Calculated properties

crystal & symmetry & method & spin-splitting energy ΔE (VB) [meV] & coefficient α of the SOC-induced valence-band spin splitting [eV Å] & SOC-induced conduction-band spin splitting [meV] & linear spin-splitting coefficient of the conduction band [eV Å] \\
\hline
Mg$_{3}$Cu$_{2}$Cl$_{8}$ & C2/m & r2SCAN+SOC & 0.00 & 0.00 & 0.00 & 0.00 \\